ZrMo2Al4 (No. 139); r2SCAN; unit cell volume 229.5 Å³; number of atoms in the cell 14; volume per atom 16.39 Å³
FeP3O9 (P212121); r2SCAN+U; unit cell volume 610.5 Å³; number of atoms in the cell 52
TaHf2NbGe4 (No. 47); PET-MAD-S 1.6 (machine-learned potential); unit cell volume 140.5 Å³; number of atoms in the cell 8
Na3AlGa2O6 (No. 12); HSE06; unit cell volume (Z = 2) 239.1 Å³
La6AuZn2 (No. 69); r2SCAN; unit cell volume (36 atoms) 1109 Å³; volume per atom 30.80 Å³
K18BiP5 (No. 8); r2SCAN+rVV10; unit cell volume (48 atoms) 1719 Å³
Hf2SiGeO8 (I-4m2); r2SCAN+D3(BJ); unit cell volume 267.1 Å³; number of formula units Z 2
Al3B2As5 (No. 160); HSE06; unit cell volume (hexagonal axes) 572.9 Å³; number of formula units Z 3
SmSb3Se6 (P21/m); r2SCAN+rVV10; unit cell volume (20 atoms) 536.0 Å³
K2B2S5 (No. 60); HSE06; unit cell volume (Z = 4) 1199 Å³; volume per atom 33.31 Å³
TlAuS2 (No. 90); r2SCAN; unit cell volume 203.4 Å³; number of formula units Z 2; volume per atom 25.42 Å³
NaLi2Bi (No. 71); WC; unit cell volume 169.7 Å³; number of atoms in the cell 8
Mo2WO9 (P-3m1); PET-OMAD-S (machine-learned potential); unit cell volume (Z = 1) 164.2 Å³; volume per atom 13.68 Å³
Cu2CdO4 (No. 141); r2SCAN; unit cell volume 342.7 Å³; number of atoms in the cell 28; volume per atom 12.24 Å³
Y4InAl (No. 187); PBEsol; unit cell volume 158.8 Å³; number of atoms in the cell 6
BaSe3 (No. 113); PET-OMAD-S (machine-learned potential); unit cell volume 217.0 Å³; number of formula units Z 2